orthorhombic LaCa<sub>3</sub>P<sub>2</sub>N (Immm) by r2SCAN meta-GGA (remark: has imaginary modes) → minimum phonon frequency (negative if imaginary) -116 cm⁻¹, upper limit of the phonon spectrum 587 cm⁻¹, highest zone-center longitudinal optical phonon frequency 484 cm⁻¹
Rb2KYF6 (Fm-3m) by r2SCAN meta-GGA (remark: has imaginary modes) → minimum phonon frequency (negative if imaginary) -92 cm⁻¹, upper limit of the phonon spectrum 506 cm⁻¹
monoclinic WCoSrO<sub>6</sub> (C2) by r2SCAN+U (remark: has imaginary modes) → minimum phonon frequency (negative if imaginary) -24 cm⁻¹, upper limit of the phonon spectrum 803 cm⁻¹
monoclinic In<sub>2</sub>Ag<sub>5</sub>F<sub>12</sub> (C2/m) by r2SCAN meta-GGA (remark: has imaginary modes) → minimum phonon frequency (negative if imaginary) -19 cm⁻¹, upper limit of the phonon spectrum 541 cm⁻¹, highest zone-center longitudinal optical phonon frequency 541 cm⁻¹
orthorhombic Ag<sub>2</sub>SbSeS<sub>2</sub> (Cmc2<sub>1</sub>) by r2SCAN+rVV10 (remark: has imaginary modes) → minimum phonon frequency (negative if imaginary) -101 cm⁻¹, upper limit of the phonon spectrum 329 cm⁻¹
tetragonal NbCrF<sub>6</sub> (I4/mmm) by r2SCAN+U (remark: has imaginary modes) → minimum phonon frequency (negative if imaginary) -49 cm⁻¹, upper limit of the phonon spectrum 673 cm⁻¹, highest zone-center longitudinal optical phonon frequency 673 cm⁻¹
orthorhombic NbCa<sub>2</sub>N<sub>3</sub> (Cmce) by r2SCAN meta-GGA (remark: has imaginary modes) → minimum phonon frequency (negative if imaginary) -109 cm⁻¹, upper limit of the phonon spectrum 937 cm⁻¹
orthorhombic Bi<sub>2</sub>Ca<sub>3</sub>O<sub>7</sub> (Cmc2<sub>1</sub>) by r2SCAN meta-GGA (remark: has imaginary modes) → minimum phonon frequency (negative if imaginary) -594 cm⁻¹
orthorhombic RhAg<sub>2</sub>F<sub>5</sub> (Cmcm) by r2SCAN meta-GGA (remark: has imaginary modes) → minimum phonon frequency (negative if imaginary) -63 cm⁻¹, upper limit of the phonon spectrum 583 cm⁻¹
orthorhombic TaNd<sub>3</sub>O<sub>7</sub> (Cmcm) by r2SCAN meta-GGA (remark: has imaginary modes) → minimum phonon frequency (negative if imaginary) -75 cm⁻¹, upper limit of the phonon spectrum 873 cm⁻¹
pyrochlore Ni<sub>2</sub>Hg<sub>2</sub>SF<sub>6</sub> by r2SCAN+U (remark: has imaginary modes) → minimum phonon frequency (negative if imaginary) -23 cm⁻¹, upper limit of the phonon spectrum 472 cm⁻¹
orthorhombic ZrAgF<sub>5</sub> (Immm) by r2SCAN meta-GGA (remark: has imaginary modes) → minimum phonon frequency (negative if imaginary) -18 cm⁻¹, upper limit of the phonon spectrum 655 cm⁻¹, highest zone-center longitudinal optical phonon frequency 655 cm⁻¹